DFT results

| Formula | Space group | Case | Method | Remark | Result |
|---|---|---|---|---|---|
| Ag15InGa4 | P4/mmm | - | r2SCAN meta-GGA | - | mean Bader atomic volume of silver 17.6 Å^3; mean Bader atomic volume of indium 18.2 Å^3; mean Bader atomic volume of gallium 15.7 Å^3 |
| Rb2CuZn3F12 | P21/m | - | r2SCAN meta-GGA | - | orbital-resolved DOS at E_F for Cu 3d (eV⁻¹ per Cu atom) 0.24; orbital-resolved DOS at E_F for Zn 3d (eV⁻¹ per Zn atom) 0.46; orbital-resolved DOS at E_F for F 2p (eV⁻¹ per F atom) 0.25 |
| Na₂Sb₄O₇ | C2/c | - | r2SCAN meta-GGA | - | gravimetric heat capacity at constant volume (298 K) 0.409 J/g·K |
| β-zinc metaphosphate | - | (1 0 0) slab, half a layer of O termination above O and 2 P, from the bulk band edges | r2SCAN meta-GGA | - | surface ionization potential (IP) 10.63 eV |
| CaYAlGeO₆ | Ibca | - | r2SCAN meta-GGA | - | heat of formation -3.07 eV/atom |
| TaMoC | P4/nmm | - | r2SCAN meta-GGA | - | median phonon energy weighted by contribution to the resistivity at 77 K 12 meV |
| Nb2OTe2 | P2/m | - | r2SCAN+rVV10 | - | net magnetization 0.01 μB per atom |
| Rb₃SF | P4/mbm | - | HSE06 hybrid DFT | - | calculated electronic band gap 3.24 eV |
| C₂H₃Cl₃ (trichloroethane) | Pnma | - | r2SCAN+rVV10 | - | heat of formation -0.31 eV/atom |
| Na₈GeAs₄ | Fd-3m | Al_Ge center, at the chemical potential limit most favorable to the defect | r2SCAN with HSE06 band edges | further charges may be stable | E_form (E_F at midgap) 0.15 eV |
| SrV2O5 | Pmmn | start: r²SCAN | spin-polarised G0W0@r2SCAN | - | energy of the lowest unoccupied d state above the CBM (G0W0 from r2SCAN) 0.00 eV |
| CoNiGeSi₃ | R3m | - | MACE-MPA-0 (machine-learned potential) | - | bulk modulus B_0 158 GPa |